Ba(BrO<sub>3</sub>)<sub>2</sub> (#15), hole carriers by HSE06 + spin-orbit coupling => Seebeck coefficient at 900 K and a carrier concentration of 1e+18 cm⁻³ 832 μV/K, Seebeck coefficient at 900 K and a carrier concentration of 1e+19 cm⁻³ 633 μV/K, Seebeck coefficient at 900 K and a carrier concentration of 1e+20 cm⁻³ 435 μV/K, Seebeck coefficient at 900 K and a carrier concentration of 1e+21 cm⁻³ 236 μV/K
montroydite (HgO), for T = 300 K by r2SCAN+rVV10 => median MFP of heat-carrying phonons 9.0 nm, κ-weighted median phonon speed 2.0 km/s, τ<sub>median</sub> of heat-conducting phonons 4.6 ps